Au4GaBi (C2/m, No. 12) | r²SCAN | absolute value of the nuclear quadrupole coupling constant of bismuth 203 MHz | highest Bi NQR frequency 33.2 MHz